Calculations on indium aluminum antimonide (In<sub>2</sub>AlSb<sub>3</sub>) [I-4m2, no. 119] with r2SCAN+rVV10 yield a minimum Al–Sb interatomic distance of 2.69 Å and a minimum In–Sb interatomic distance of 2.81 Å. Calculations on sodium strontium molybdenum oxide (NaSr<sub>3</sub>MoO<sub>6</sub>) [C2/c, no. 15] with r2SCAN+U yield a minimum Mo–O interatomic distance of 1.94 Å, a minimum Na–O interatomic distance of 2.36 Å and a minimum Sr–O interatomic distance of 2.50 Å. Calculations on PtAuSn<sub>4</sub> intermetallic [P4/mmm, no. 123] with DFT-r2SCAN yield a minimum Pt–Sn interatomic distance of 2.83 Å and a minimum Au–Sn interatomic distance of 2.89 Å. With DFT-r2SCAN, we obtain for MgZr2Ir5B2 [P4/mbm] a minimum Ir–B interatomic distance of 2.21 Å, a minimum Zr–B interatomic distance of 2.67 Å and a minimum Mg–Ir interatomic distance of 2.69 Å. With r2SCAN+rVV10, we obtain for K3Ac2ScS6 [C2/m] a minimum Sc–S interatomic distance of 2.67 Å, a minimum Ac–S interatomic distance of 2.97 Å and a minimum K–S interatomic distance of 3.15 Å. Calculations on Bi2NiPtO6 [R3] with r2SCAN+U yield a minimum Pt–O interatomic distance of 2.01 Å, a minimum Ni–O interatomic distance of 2.04 Å and a minimum Bi–O interatomic distance of 2.33 Å. With DFT-r2SCAN, we obtain for Sc2VInN [P4/mmm] a minimum V–N interatomic distance of 2.08 Å, a minimum Sc–N interatomic distance of 2.22 Å and a minimum Sc–In interatomic distance of 3.04 Å. With r2SCAN+rVV10, we obtain for RhPBr<sub>2</sub> [P3m1, no. 156] a minimum P–Br interatomic distance of 2.19 Å, a minimum Rh–P interatomic distance of 2.29 Å and a minimum Rh–Br interatomic distance of 2.67 Å. Calculations on BaNp(PO<sub>4</sub>)<sub>2</sub> [C2/c, no. 15] with r2SCAN+U yield a minimum P–O interatomic distance of 1.53 Å, a minimum Np–O interatomic distance of 2.29 Å and a minimum Ba–O interatomic distance of 2.74 Å. With r2SCAN+rVV10, we obtain for Ag<sub>2</sub>TeSe<sub>2</sub>S [Cc, no. 9] a minimum Te–S interatomic distance of 2.42 Å, a minimum Te–Se interatomic distance of 2.57 Å, a minimum Ag–S interatomic distance of 2.64 Å and a minimum Ag–Se interatomic distance of 2.64 Å. With DFT-r2SCAN, we obtain for Co<sub>2</sub>IrPd intermetallic [P4/mmm, no. 123] a minimum Co–Ir interatomic distance of 2.60 Å and a minimum Co–Pd interatomic distance of 2.66 Å. With DFT-r2SCAN, we obtain for K<sub>5</sub>TeO<sub>6</sub> [C2/m, no. 12] a minimum Te–O interatomic distance of 1.94 Å and a minimum K–O interatomic distance of 2.62 Å.